DFT results

We ran PBEsol on Ga4TiO8 (space group #12) (P = 4 GPa) and found that its volume is 10.9 Å³ per atom.
We ran PBEsol on Y substituting for Hf in HfO2 (space group Pca21) (25% Y) and found that its net spin moment of the cell is 1 μB and its largest spin moment on one atom is 0.252 μB.
When Na2B2S7 (space group C2/c) is calculated with HSE06, the theoretical band gap is 3.52 eV.
We ran r2SCAN on a TiGeSi(113) slab (space group #43) (remark: on the second side of (113), with the saddle 0.03 eV below the gas) and found that its barrier to splitting gaseous H2 in r2SCAN is 0 eV.